Computed values

Compound  Symmetry  Theory  Calculated band gap [eV]
Tl2BaNbBr8  P2/m, monoclinic  HSE  1.73
Cs2Cd3SiAs4  C222, orthorhombic  HSE  1.00